r²SCAN shifted to the HSE06 gap gives orthorhombic CaTi5O11 (space group Pnma) a long-wavelength refractive index of 2.18, an optical permittivity ε_opt of 4.73, a n at 589 nm of 2.25, a long-wavelength Δn of 0.026, a refractive-index anisotropy at 589 nm of 0.035 and an Abbe number of 23.